Simulation summary

When B on Si's site next to Ga on Si's site in alpha-quartz SiO2 in P3221 is calculated with HSE06 (remark: shallow levels aren't counted), the lowest stable charge is -2 e.
We ran HSE06 on the Ga_Hf-Y_Hf associate in hafnium zirconium oxide HfZrO4 in Pc (an ordered alloy) (remark: some electrons of Ga_Hf–Y_Hf(-4) may be the host's own; the host may rearrange around Ga_Hf–Y_Hf(-4); shallow levels aren't counted) and found that its lowest stable charge is -4 e.
We ran HSE06 on the F_O-Mg_Ti associate in rutile TiO2 in P4_2/mnm (remark: sensitive to the host's soft mode; shallow levels aren't counted) and found that its lowest stable charge is -1 e.
We ran HSE06 on the point defect Zn_Sn in rutile SnO2 (remark: shallow levels aren't counted) and found that its lowest stable charge is -2 e.